Calculated properties

* tetrathallium mercury hexaiodide (Tl4HgI6) (P4/mnc, No. 128): r²SCAN+rVV10 Cv(50 K) 221 J/(mol K), Cv(100 K) 257 J/(mol K), Cv(200 K) 270 J/(mol K), Cv(298 K) 273 J/(mol K), Cv(600 K) 274 J/(mol K), Cv(1000 K) 274 J/(mol K)
* Y2MgSe4 (Fd-3m): r²SCAN+rVV10 Cv(50 K) 58.1 J/(mol K), Cv(100 K) 118.3 J/(mol K), Cv(200 K) 156.1 J/(mol K), Cv(298 K) 165.9 J/(mol K), Cv(600 K) 172.2 J/(mol K), Cv(1000 K) 173.6 J/(mol K)